Calculated properties

## orthorhombic hafnium zirconium molybdenum nitride Hf2ZrMoN4 (space group Pmmm)
r2SCAN meta-GGA results
formation energy: -1.49 eV per atom

## Ta5SnB2 (space group I4/mcm)
r2SCAN meta-GGA results
formation energy: -0.43 eV per atom